{"compound": "GaAg8", "space_group": "I4/mmm", "method": "r2SCAN+SOC", "unit cell volume [Å³]": 307.9, "number of atoms in the cell": 18}
{"compound": "PbAlO3", "space_group": "P-31m", "method": "MS-B86bl", "unit cell volume (Z = 2) [Å³]": 153.6, "volume per atom [Å³]": 15.36}
{"compound": "Zr2SiAs3", "space_group": "P-4m2", "method": "r²SCAN", "unit cell volume (Z = 1) [Å³]": 111.3, "volume per atom [Å³]": 18.55}
{"compound": "AuTa2C", "space_group": "P6_3/mmc", "method": "GGA-PBEsol", "unit cell volume (8 atoms) [Å³]": 115.8}
{"compound": "SnGe2Te3", "space_group": "P3m1", "method": "SevenNet-l3i5 (machine-learned potential)", "unit cell volume (6 atoms) [Å³]": 179.1}
{"compound": "AgTeCl3F3", "space_group": "Fmm2", "method": "GGA-PBEsol", "unit cell volume [Å³]": 798.6, "number of formula units Z": 4, "volume per atom [Å³]": 24.96}
{"compound": "Sn4CuMnSc2", "space_group": "Amm2", "method": "GGA-PBEsol", "unit cell volume (Z = 2) [Å³]": 316.2, "volume per atom [Å³]": 19.76}
{"compound": "V3GeSi5", "space_group": "I4mm", "method": "r²SCAN", "unit cell volume (Z = 2) [Å³]": 231.9}
{"compound": "ReMoS4", "space_group": "Pm", "method": "PBE+D3(BJ)", "unit cell volume [Å³]": 102.1, "number of atoms in the cell": 6}
{"compound": "HgZnPbTe3", "space_group": "Imm2", "method": "GGA-PBEsol", "unit cell volume (12 atoms) [Å³]": 426.9, "volume per atom [Å³]": 35.57}
{"compound": "NaAlS2O8", "space_group": "C2/m", "method": "r²SCAN", "unit cell volume (Z = 2) [Å³]": 278.6, "volume per atom [Å³]": 11.61}
{"compound": "Sn2NiPd4Co", "space_group": "Amm2", "method": "MACE-MPA-0 (machine-learned potential)", "unit cell volume (16 atoms) [Å³]": 247.1}
{"compound": "marcasite-type RuN2", "method": "MS-B86bl", "unit cell volume (Z = 2) [Å³]": 54.14, "volume per atom [Å³]": 9.024}
{"compound": "BiTa3N4O4", "space_group": "Cm", "method": "LDA+U", "unit cell volume (24 atoms) [Å³]": 334.0, "volume per atom [Å³]": 13.92}
{"compound": "Nb6CN2", "space_group": "P-31m", "method": "optB88-vdW", "unit cell volume (Z = 1) [Å³]": 125.5}
{"compound": "PdZrSrBaO6", "space_group": "F-43m", "method": "mBEEF", "unit cell volume [Å³]": 537.7, "number of atoms in the cell": 40}
{"compound": "Zr3Si3TeSe2", "space_group": "Cmm2", "method": "r²SCAN", "unit cell volume (36 atoms) [Å³]": 745.2}
{"compound": "β′-ZnAg", "method": "GGA-PBE", "unit cell volume (2 atoms) [Å³]": 32.23}
{"compound": "VPbNO2", "space_group": "P4/mmm", "method": "GGA-PBEsol", "unit cell volume [Å³]": 57.04, "number of formula units Z": 1}
{"compound": "Zn5Cd2Te7", "space_group": "R3m", "method": "PET-MAD-S 1.6 (machine-learned potential)", "unit cell volume (hexagonal axes, Z = 3) [Å³]": 1274, "volume per atom [Å³]": 30.34}
{"compound": "Ca2NiAuIn4", "space_group": "Amm2", "method": "HSE", "unit cell volume (Z = 2) [Å³]": 364.3, "volume per atom [Å³]": 22.77}
{"compound": "Pb6S5Se", "space_group": "P-3m1", "method": "GGA-PBE", "unit cell volume [Å³]": 331.0, "number of atoms in the cell": 12, "volume per atom [Å³]": 27.58}
{"compound": "KRb4H5", "space_group": "R-3m", "method": "optB88-vdW", "unit cell volume (hexagonal axes) [Å³]": 719.5, "number of formula units Z": 3}
{"compound": "MgHg3S2Te2", "space_group": "Pm", "method": "SG4", "unit cell volume [Å³]": 233.3, "number of formula units Z": 1, "volume per atom [Å³]": 29.16}